DFT results

GGA-PBEsol gives SrZrPbO5 [P-1] a formation energy of -2.36 eV/atom.
r2SCAN with HSE06 band edges gives the point defect v_Sb in yttrium platinum antimonide [F-43m, no. 216] (growth conditions most conducive to defect formation) (remark: further charges may be stable) a formation energy with Fermi level at valence band top (charge +2) of 3.46 eV, a formation energy with Fermi level at valence band top (charge +1) of 2.76 eV, a formation energy with Fermi level at valence band top (charge 0) of 2.88 eV and a formation energy with Fermi level at valence band top (charge -1) of 3.48 eV.
GGA-PBEsol gives ordered GeS0.2Se0.6Te0.2 [R3m, no. 160] ((0001)-plane biaxial strain: -1%) (remark: doubtful: it relaxed to a cell whose proportions differ from the given one's by over 8%) a volume of 22.0 Å³/atom.
r²SCAN predicts that Fe2Ni9Ga [P4/mmm, no. 123] has a mean Bader charge (Fe) of 0.53 e, a mean Bader charge (Ni) of -0.17 e and a mean Bader charge (Ga) of 0.43 e.
r2SCAN+SOC predicts that chalcopyrite beryllium silicon nitride [I-42d, no. 122] has a valence spin splitting of 0.00 meV and a conduction spin splitting of 0.00 meV.
r2SCAN+rVV10 gives thulium antimonide [Fm-3m, no. 225] a colour CIELAB (L*) of 69, a colour CIELAB (a*) of 1, a colour CIELAB (b*) of 1 and a colour CIELAB (C*) of 1.
MGGAC gives InAlPAs [P3m1] (+3% uniaxial strain along [1-100]) a hole mass (harmonic mean over directions) of 0.319 m_e.
r2SCAN+rVV10 gives cadmium diarsenide [I4122, no. 98] a field gradient Vzz (Cd) of 7.65 ×10²¹ V/m², a field gradient's asymmetry (Cd) of 0.19, a field gradient Vzz (As) of -14.5 ×10²¹ V/m², a field gradient's asymmetry (As) of 0.95, a quadrupole coupling size (As) of 109 MHz and a highest NQR line (As) of 62.3 MHz.
r2SCAN+rVV10 gives ZnTiF6·6H2O [R-3] an isochoric specific heat at 298 K of 1.14 J/(g K).
r2SCAN+rVV10 gives C18H15ISn [P-1, no. 2] an energy above hull of 195 meV/atom, a cohesive energy of 5.07 eV/atom, a density of 1.97 g/cm³ and a formation energy with spin-orbit coupling of 0.035 eV/atom.
derived from AMSET without the carriers' screening of phonons (r2SCAN's bands fitted to HSE06's, with spin-orbit coupling), and from the phonons' Boltzmann equation (r2SCAN+rVV10) gives Y2TeSe2 [Immm, no. 71] a peak figure of merit with holes at 600 K for the lattice scaled from 300 K of 0.173.
r2SCAN+SOC gives n-type conduction in tellurium dioxide [P-1, no. 2] a highest power factor over relaxation time (300 K) of 13 ×10¹⁰ W/(m K² s), a highest power factor over relaxation time (600 K) of 29 ×10¹⁰ W/(m K² s) and a highest power factor over relaxation time (900 K) of 37 ×10¹⁰ W/(m K² s).
HSE gives MnFe2Ga [Fm-3m, no. 225] (in the MnFe2Si lattice) a density of states within about 0.2 eV of the Fermi level of 0.704 states/eV per atom, a spin polarisation near the Fermi level of -66.69 % and a largest spin moment on one atom of 3.652 μB.
r²SCAN gives Sr6Sn2O [P21/c, no. 14] an electron mass (at 2° from the normal to the ab plane) of 0.21 m_e, an electron mass (at 2° from a) of 0.25 m_e and an electron mass (along b) of 0.29 m_e.
GGA-PBEsol predicts that WRe [P4/nmm, no. 129] has a volume of 15.2 Å³/atom.
r2SCAN with HSE06 band edges predicts that F vacancy in rutile MgF2 [P42/mnm] (in the growth that favours it most) has a formation energy with Fermi level at valence band top (charge +1) of -5.42 eV, a formation energy with Fermi level at valence band top (charge 0) of 1.54 eV and a formation energy with Fermi level at valence band top (charge -1) of 9.83 eV.
RPA+ on HSE06's orbitals predicts that Ta interstitial migration in zinc-blende gallium phosphide (+2 charge state, unpaired electrons: 3) (remark: If the spin changes on the way, to 1 unpaired electrons, the barrier in r2SCAN could be as low as 1.89 eV; If the spin changes on the way, to 1 unpaired electrons, the barrier in HSE06 could be as low as 2.06 eV) has a migration barrier (in all three dimensions) of 2.27 eV.
r²SCAN gives Ca3Ni4Ge2 [C2/m, no. 12] an interband ε2 (0.5 eV) of 33, an interband ε2 (0.75 eV) of 38, an interband ε2 (1 eV) of 28, an interband ε2 (1.25 eV) of 20, an interband ε2 (1.5 eV) of 16 and an interband ε2 (2 eV) of 12.
r2SCAN and r2SCAN+U gives Mg2Mo3O8 [P63mc, no. 186] (remark: signs depend on the cell's orientation) an electrons' part of the Pockels coefficient (r51) of 1.22 pm/V, an electrons' part of the Pockels coefficient (r13) of 0.69 pm/V and an electrons' part of the Pockels coefficient (r33) of -2.45 pm/V.
GGA-PBEsol predicts that Ni5Si [Cmmm] has a magnetic moment of 0.13 μB/atom.
r2SCAN+rVV10 predicts that Ga4GeO8 (001) deposited on CuFeO2 (01-12) has a work of separation of 1.71 J/m², a shortest distance across of 1.92 Å and an interface dipole of 1.08 eV.
r2SCAN+rVV10 predicts that SrMgSnBr6 [P42nm] has an electrons per atom (filled shells, Sn 5s) of 2.0, a band centre from the valence band top (filled shells, Sn 5s) of -4.76 eV, an electrons per atom (filled shells, Sn 5p) of 1.4, an electrons per atom (filled shells, Br 4p) of 5.6 and a band centre from the valence band top (filled shells, Br 4p) of -2.09 eV.
r²SCAN gives Ni4GeSi [Pnma] a volume of 11.5 Å³/atom.
r2SCAN+U gives the (110) surface plane of MnTi2O4 [I41/a, no. 88] (terminated by O over Ti2O2, from the bulk band edges) a surface electron affinity of 2.92 eV.